DFT results

With PET-MAD-S 1.6 (machine-learned potential), we obtain for simple cubic Ge (Pm-3m) a unit cell volume of 19.13 Å³ and a number of atoms in the cell of 1.
Calculations on Sc2Ni12P7 (P-6) with r2SCAN yield a cell volume (21 atoms) of 246.1 Å³.